Computed values

formula	space group	measured	theory	result
BaAg2Zn3	C2/m	-	DFT-r2SCAN	mean atoms-in-molecules (AIM) basin volume for Ba 30.0 Å^3; mean atoms-in-molecules (AIM) basin volume for Ag 25.4 Å^3; mean atoms-in-molecules (AIM) basin volume for Zn 17.5 Å^3
TaNb7Si8O32	I-42m	-	DFT-r2SCAN	E_f -2.81 eV per atom
Cd2HfTiO6	R3	-	DFT-HSE06	calculated energy band gap 4.65 eV
strontium hexaferrite (SrFe12O19)	-	saturation magnetisation 0.465 T (M-type hexaferrite, 298 K)	r2SCAN+U	J_s 0.67 T